crystal	space group	method	lowest optical phonon at the zone centre (negative if imaginary) [cm⁻¹]
MgAl$_{2}$SnO$_{6}$	R3	MACE-MPA-0 (machine-learned potential)	204.9